r2SCAN predicts that monoclinic Al$_{6}$CaO$_{16}$Sc$_{4}$ (C2/m, monoclinic) has a unit cell volume (54 atoms) of 624.8 Å³.
LDA predicts that Cd3In3Bi3SeS2 (Cm) has a unit cell volume of 741.7 Å³ and a number of formula units Z of 2.
r2SCAN predicts that trigonal AgIn$_{2}$O$_{4}$Rb (P$\bar{3}$m1, trigonal) has a unit cell volume (Z = 2) of 242.4 Å³.
LDA gives orthorhombic Al$_{3}$Ru$_{2}$Ti (Pmmm, orthorhombic) a unit cell volume (Z = 2) of 165.5 Å³.
EAM (force field) gives orthorhombic AuPdZr$_{4}$ (Cmmm, orthorhombic) a unit cell volume (12 atoms) of 259.1 Å³.
r2SCAN predicts that tetragonal BiIn$_{2}$Se$_{4}$ (P4/nnc, tetragonal) has a unit cell volume (28 atoms) of 876.3 Å³.
r2SCAN gives tetragonal BaGe$_{2}$NiPd (I$\bar{4}$m2, tetragonal) a unit cell volume of 214.4 Å³ and a number of atoms in the cell of 10.
PBEsol predicts that orthorhombic Mn$_{4}$NbTi$_{3}$ (Fmmm, orthorhombic) has a unit cell volume (64 atoms) of 831.9 Å³.
PET-OMat-S (machine-learned potential) predicts that Zn4SeSTe2 (Ama2) has a unit cell volume of 816.9 Å³ and a number of atoms in the cell of 32.
r2SCAN predicts that trigonal In$_{2}$NiTe$_{4}$ (P$\bar{3}$m1, trigonal) has a unit cell volume (Z = 1) of 228.3 Å³.
LDA gives trigonal Cl$_{2}$CuI$_{2}$Sb (P3m1, trigonal) a unit cell volume of 158.7 Å³ and a number of atoms in the cell of 6.
OFR2 gives beta-trigermanium tetranitride a unit cell volume (14 atoms) of 173.9 Å³ and a volume per atom of 12.42 Å³.
HSE06 predicts that Ga2AlB2Sb5 (Cm) has a unit cell volume of 482.0 Å³, a number of formula units Z of 2 and a volume per atom of 24.10 Å³.
PBEsol predicts that tetragonal InNPb (P4/nmm, tetragonal) has a unit cell volume (6 atoms) of 119.0 Å³.
OFR2 gives hexagonal CoHf$_{3}$Nb$_{3}$Sb$_{2}$ (P$\bar{6}$2m, hexagonal) a unit cell volume (Z = 1) of 169.1 Å³.
r2SCAN gives hexagonal AgAsEu (P6$_{3}$/mmc, hexagonal) a unit cell volume (6 atoms) of 142.0 Å³ and a volume per atom of 23.66 Å³.
MACE-MPA-0 (machine-learned potential) predicts that rhombohedral AlBiO$_{3}$ (R3m, rhombohedral) has a unit cell volume (hexagonal axes, Z = 3) of 176.1 Å³ and a volume per atom of 11.74 Å³.
PBEsol predicts that orthorhombic Lu$_{2}$NiSi$_{2}$Zn (Pmm2, orthorhombic) (remark: doubtful: it relaxed to a cell whose proportions differ from the given one's by over 8%) has a unit cell volume of 101.2 Å³ and a number of atoms in the cell of 6.
PET-OMat-S (machine-learned potential) gives TiNbCo4Al2 (P-4m2) a unit cell volume of 103.4 Å³ and a number of formula units Z of 1.
r2SCAN gives rhombohedral BiMgSbSn (R3m, rhombohedral) a unit cell volume (hexagonal axes, 12 atoms) of 432.9 Å³.
r2SCAN predicts that trigonal CsHf$_{2}$LaNi$_{3}$Te$_{6}$ (P31m, trigonal) has a unit cell volume (Z = 1) of 458.9 Å³ and a volume per atom of 35.30 Å³.
r2SCAN predicts that LaNiGe2 (Cmcm) has a unit cell volume of 309.3 Å³ and a number of atoms in the cell of 16.
r²SCAN+rVV10 gives hexagonal cadmium monosulfide (P6$_{3}$/mmc, hexagonal) a unit cell volume of 81.20 Å³ and a number of atoms in the cell of 4.
r2SCAN gives SnPb3TeSe3 (Cm) a unit cell volume (Z = 2) of 496.0 Å³.